Simulation summary

compound & symmetry & method & result \\
\hline
C$_{12}$H$_{13}$CuNO$_{3}$ & P-1, no. 2 & r²SCAN+rVV10 shifted to the HSE06 gap & n(589 nm) at 43° from the a axis 1.63; refractive index n at 17° from [010] (λ = 589 nm) 1.77; refractive index (589 nm, 58° from c) 2.15 \\
Sn$_{2}$Rb$_{2}$O$_{3}$ & R-3m, no. 166 & r²SCAN shifted to the HSE06 gap & refractive index at 589 nm (E ⊥ c) 2.39; index of refraction along c at a wavelength of 589 nm 2.14 \\